Computed values

YPdAl5 in P4/mmm, tetragonal by HISS+SOC => bulk modulus B0 99 GPa